Ba₀.₅Ca₀.₅Hf₀.₂₅Sn₀.₇₅O₃–KNb₀.₅Ta₀.₅O₃ heterointerface, (001) orientation, at the in-plane lattice constant of Ba₀.₅Pb₀.₅TiO₃
functional: a dielectric-dependent hybrid + spin-orbit coupling
remark: this method failed a lab check: barrier for electrons
CBM of KNb0.5Ta0.5O3 relative to Ba0.5Ca0.5Hf0.25Sn0.75O3: -1.54 eV